Computed values

With r2SCAN + SOC, we obtain for conduction electrons in SnIrS (P21/c) (remark: The undoped crystal's own electrons and holes change the coefficient by 10 μV/K or more up to 10¹⁹ per cm³ at 600 K and up to 10²⁰ at 900 K, and the second set's often at heavier doping and lower temperature too. Those values, of which some even have their sign reversed, hang on the gap, and on giving electrons and holes the same relaxation time. r2SCAN usually makes a gap too narrow. HSE06 gives these bands a gap of 0.70 eV) a maximum S²σ/τ at 300 K of 11 ×10¹⁰ W/(m K² s), a maximum S²σ/τ at 600 K of 32 ×10¹⁰ W/(m K² s) and a maximum S²σ/τ at 900 K of 50 ×10¹⁰ W/(m K² s).
With HSE06 + SOC, we obtain for holes in the valence band of Sr2WO5 (C2/c) a maximum S²σ/τ at 300 K of 8.2 ×10¹⁰ W/(m K² s), a maximum S²σ/τ at 600 K of 19 ×10¹⁰ W/(m K² s) and a maximum S²σ/τ at 900 K of 27 ×10¹⁰ W/(m K² s).
With HSE06 + SOC, we obtain for electrons in KSn2(PO4)3 (R-3) a maximum S²σ/τ at 300 K of 3.0 ×10¹⁰ W/(m K² s), a maximum S²σ/τ at 600 K of 8.2 ×10¹⁰ W/(m K² s) and a maximum S²σ/τ at 900 K of 15 ×10¹⁰ W/(m K² s).
Calculations on holes in the valence band of skutterudite RhSb3 with HSE06 + SOC yield a maximum S²σ/τ at 300 K of 0.63 ×10¹⁰ W/(m K² s), a maximum S²σ/τ at 600 K of 2.4 ×10¹⁰ W/(m K² s) and a maximum S²σ/τ at 900 K of 5.4 ×10¹⁰ W/(m K² s).
With HSE06 + SOC, we obtain for electrons in SnW2O8 (P2/c) a maximum S²σ/τ at 300 K of 4.4 ×10¹⁰ W/(m K² s), a maximum S²σ/τ at 600 K of 12 ×10¹⁰ W/(m K² s) and a maximum S²σ/τ at 900 K of 19 ×10¹⁰ W/(m K² s).
Calculations on conduction electrons in Sb2Te5 (C2/m) with HSE06 + SOC yield a maximum PF/τ at 300 K with a Seebeck coefficient of at least 100 μV/K in magnitude of 5.3 ×10¹⁰ W/(m K² s) and a maximum PF/τ at 600 K with a Seebeck coefficient of at least 100 μV/K in magnitude of 22 ×10¹⁰ W/(m K² s).
With HSE06 + SOC, we obtain for holes in the valence band of cation-ordered wurtzite Zn3WN4 a maximum PF/τ at 300 K with a Seebeck coefficient of at least 100 μV/K in magnitude of 4.5 ×10¹⁰ W/(m K² s).
Calculations on conduction electrons in rock salt MgSe (Fm-3m) with HSE06 + SOC yield a maximum S²σ/τ at 300 K of 7.0 ×10¹⁰ W/(m K² s), a maximum S²σ/τ at 600 K of 19 ×10¹⁰ W/(m K² s) and a maximum S²σ/τ at 900 K of 35 ×10¹⁰ W/(m K² s).
Calculations on conduction electrons in MgCdSn2As4 (I-4) with HSE06 + SOC yield a maximum S²σ/τ at 300 K of 0.96 ×10¹⁰ W/(m K² s), a maximum S²σ/τ at 600 K of 2.6 ×10¹⁰ W/(m K² s) and a maximum S²σ/τ at 900 K of 5.3 ×10¹⁰ W/(m K² s).
Calculations on holes in the valence band of Mg4ZrN4 (P-1) with r2SCAN + SOC yield a maximum S²σ/τ at 300 K of 10 ×10¹⁰ W/(m K² s), a maximum S²σ/τ at 600 K of 14 ×10¹⁰ W/(m K² s) and a maximum S²σ/τ at 900 K of 16 ×10¹⁰ W/(m K² s).
Calculations on electrons in La4O4Se3 (Amm2) with r2SCAN + SOC yield a maximum PF/τ at 300 K with a Seebeck coefficient of at least 100 μV/K in magnitude of 16 ×10¹⁰ W/(m K² s).
Calculations on conduction electrons in NaAsS2 (P21/c) with r2SCAN + SOC yield a maximum S²σ/τ at 300 K of 7.4 ×10¹⁰ W/(m K² s), a maximum S²σ/τ at 600 K of 20 ×10¹⁰ W/(m K² s) and a maximum S²σ/τ at 900 K of 36 ×10¹⁰ W/(m K² s).
Calculations on conduction electrons in LiHF2 (R-3m) with r2SCAN + SOC yield a maximum S²σ/τ at 300 K of 3.6 ×10¹⁰ W/(m K² s), a maximum S²σ/τ at 600 K of 10 ×10¹⁰ W/(m K² s) and a maximum S²σ/τ at 900 K of 18 ×10¹⁰ W/(m K² s).
Calculations on holes in the valence band of NaScSi2O6 (C2/c) with r2SCAN + SOC yield a maximum S²σ/τ at 300 K of 6.2 ×10¹⁰ W/(m K² s), a maximum S²σ/τ at 600 K of 15 ×10¹⁰ W/(m K² s) and a maximum S²σ/τ at 900 K of 19 ×10¹⁰ W/(m K² s).
With r2SCAN + SOC, we obtain for electrons in K2PbCr2O8 (R-3m) a maximum S²σ/τ at 300 K of 8.1 ×10¹⁰ W/(m K² s), a maximum S²σ/τ at 600 K of 15 ×10¹⁰ W/(m K² s) and a maximum S²σ/τ at 900 K of 22 ×10¹⁰ W/(m K² s).
Calculations on holes in the valence band of ScH3 (Fm-3m) with r2SCAN + SOC (remark: The undoped crystal's own electrons and holes change the coefficient by 10 μV/K or more up to 10²¹ per cm³ at 300 K, up to 10²¹ at 600 K and up to 10²¹ at 900 K, and the second set's often at heavier doping and lower temperature too. Those values, of which some even have their sign reversed, hang on the overlap, and on giving electrons and holes the same relaxation time. r2SCAN can close a real gap. HSE06 gives these bands no gap) yield a maximum S²σ/τ at 600 K of 0.14 ×10¹⁰ W/(m K² s) and a maximum S²σ/τ at 900 K of 0.82 ×10¹⁰ W/(m K² s).
Calculations on holes in the valence band of TbAuSn (P63mc) with r2SCAN + SOC (remark: The undoped crystal's own electrons and holes change the coefficient by 10 μV/K or more up to 10²⁰ per cm³ at 300 K, up to 10²⁰ at 600 K and up to 10²⁰ at 900 K, and the second set's often at heavier doping and lower temperature too. Those values, of which some even have their sign reversed, hang on the overlap, and on giving electrons and holes the same relaxation time. r2SCAN can close a real gap. In the DFT code and without spin-orbit coupling, HSE06 gives these bands no gap) yield a maximum S²σ/τ at 300 K of 0.61 ×10¹⁰ W/(m K² s), a maximum S²σ/τ at 600 K of 1.4 ×10¹⁰ W/(m K² s) and a maximum S²σ/τ at 900 K of 3.2 ×10¹⁰ W/(m K² s).
Calculations on conduction electrons in CuSe2Cl (P21/c) with HSE06 + SOC yield a maximum PF/τ at 300 K with a Seebeck coefficient of at least 100 μV/K in magnitude of 4.4 ×10¹⁰ W/(m K² s).
Calculations on conduction electrons in AgAlSiTe4 (I-4) with HSE06 + SOC yield a maximum S²σ/τ at 300 K of 2.8 ×10¹⁰ W/(m K² s), a maximum S²σ/τ at 600 K of 10 ×10¹⁰ W/(m K² s) and a maximum S²σ/τ at 900 K of 18 ×10¹⁰ W/(m K² s).
Calculations on electrons in fergusonite YNbO4 (C2/c) with HSE06 + SOC yield a maximum S²σ/τ at 300 K of 17 ×10¹⁰ W/(m K² s), a maximum S²σ/τ at 600 K of 37 ×10¹⁰ W/(m K² s) and a maximum S²σ/τ at 900 K of 43 ×10¹⁰ W/(m K² s).
Calculations on holes in the valence band of Ag2ZnSiTe4 (I-42m) with HSE06 + SOC yield a maximum S²σ/τ at 300 K of 8.8 ×10¹⁰ W/(m K² s), a maximum S²σ/τ at 600 K of 27 ×10¹⁰ W/(m K² s) and a maximum S²σ/τ at 900 K of 46 ×10¹⁰ W/(m K² s).
With r2SCAN + SOC, we obtain for electrons in K2Cd(SeO3)2 (R-3m) a maximum PF/τ at 300 K with a Seebeck coefficient of at least 100 μV/K in magnitude of 3.5 ×10¹⁰ W/(m K² s).
With HSE06 + SOC, we obtain for holes in BaSrInNbO6 (F-43m) a maximum S²σ/τ at 300 K of 36 ×10¹⁰ W/(m K² s), a maximum S²σ/τ at 600 K of 67 ×10¹⁰ W/(m K² s) and a maximum S²σ/τ at 900 K of 83 ×10¹⁰ W/(m K² s).
Calculations on conduction electrons in K2LiVO4 (C2/m) with r2SCAN + SOC (remark: The electrons are so heavy that they may hop rather than move in bands, which the calculation assumes) yield a maximum S²σ/τ at 300 K of 6.9 ×10¹⁰ W/(m K² s), a maximum S²σ/τ at 600 K of 6.6 ×10¹⁰ W/(m K² s) and a maximum S²σ/τ at 900 K of 5.7 ×10¹⁰ W/(m K² s).